Simulation summary

* CdHgGeSe4 (I-4): r2SCAN+rVV10 bulk modulus B 38 GPa
* InYF6 (R-3): PET-MAD-S 1.6 (machine-learned potential) (remark: without LO-TO splitting) highest Γ-point phonon frequency 595 1/cm
* melt-quenched amorphous In–Sn–Al–O (25.2 at.% In, 8.8 at.% Sn, 4.2 at.% Al and 61.8 at.% O): r2SCAN+rVV10 (remark: a learned potential made the glass) Cahill-Watson-Pohl minimum thermal conductivity at T = 300 K 0.93 W/m·K, glass-limit thermal conductivity from Cahill's formula for T ≫ ΘD 1.0 W/m·K, longitudinal speed of sound 5.19 km/s, shear-wave velocity VS 2.61 km/s
* Ru4BiYb3O14 (R-3m), 99Ru Mössbauer spectroscopy: r²SCAN average isomer shift relative to Ru metal -0.22 mm/s
* IrAlLaO6 (P-31c): r²SCAN magnitude of the Ir spin magnetic moment with spin-orbit coupling 1.06 μB, magnitude of the O spin magnetic moment with spin-orbit coupling 0.16 μB
* Bi2In4S9 (P21/m), holes: r2SCAN + spin-orbit coupling thermoelectric power at 900 K and a carrier density of 1e+18 cm⁻³ 749 μV K⁻¹, thermoelectric power at 900 K and a carrier density of 1e+19 cm⁻³ 551 μV K⁻¹, thermoelectric power at 900 K and a carrier density of 1e+20 cm⁻³ 354 μV K⁻¹, thermoelectric power at 900 K and a carrier density of 1e+21 cm⁻³ 170 μV K⁻¹
* CuAu-ordered Ga2AsP (P-4m2), As on P's site, in the growth that favours it most: r2SCAN with HSE06 band edges formation energy at the VBM for charge state 0 0.02 eV
* AgCuF6 (R-3), +2.4% biaxial strain in the (11-20) plane: HSE min. optical phonon freq. at Γ (imag. as negative) 102.3 1/cm
* La3InO6 (Cmc21), Mg on In's site: r2SCAN with HSE06 band edges ZPL position for electron capture by a center of charge 0 3.36 eV
* PbAgTb (P6_3mc): HSE (remark: 4f levels left out) calculated bandgap energy 0.00 eV
* Sn3AuSr2 (Fmmm), 119Sn Mössbauer spectroscopy: r²SCAN mean IS (vs. CaSnO3 or SnO2) 1.88 mm/s
* GaLiK2As2 (Cmce): r2SCAN shifted to the HSE06 gap n (E ∥ a, λ = 589 nm) 3.39, RI at 589 nm (along b) 3.16, refractive index for 589 nm light polarised parallel to the c-axis 3.25
* Zr7TaSi8 (Cm): PET-OMAD-S (machine-learned potential) min. optical phonon freq. at Γ (imag. as negative) 98.90 1/cm
* Cu3PSe4 (P-43m): GGA-PBEsol bulk modulus B 75 GPa
* Zn6Au2Ca (P4/mmm): r²SCAN reflectance (λ = 450 nm) 74 %, reflectance (λ = 550 nm) 63 %, reflectance (λ = 633 nm) 79 %, reflectance (λ = 650 nm) 79 %
* Lu2O3 (110) covered by WC (10-10): r2SCAN+rVV10 minimum interfacial distance 1.41 angstrom, interfacial dipole shift 2.26 eV